Calculated properties

Compound	Space group	Theory	Result
intermetallic Co5Al3	Cmmm, #65	DFT-r2SCAN	DOS within ~0.2 eV of EF 0.254 states/eV per atom; spin polarization near EF 44.95 %; maximum local spin moment 2.165 Bohr magnetons
magnesium rhodium iridium boride Mg2RhIr5B2	P4/mbm, #127	DFT-r2SCAN	magnetic moment per atom 0.00 Bohr magnetons per atom
KBe2F5	C2	DFT-r2SCAN	electron occupation of the 3p subshell per potassium atom 6.0; mean energy of the filled potassium 3p states measured from the valence band edge -8.89 eV; electron occupation of the 2p subshell per fluorine atom 5.6; mean energy of the filled fluorine 2p states measured from the valence band edge -1.74 eV
cobalt palladium rhodium oxide Co2PdRhO6	R3, #146	r2SCAN+U	dNN(Co–O) 1.92 Å; dNN(Rh–O) 2.01 Å; dNN(Pd–O) 2.04 Å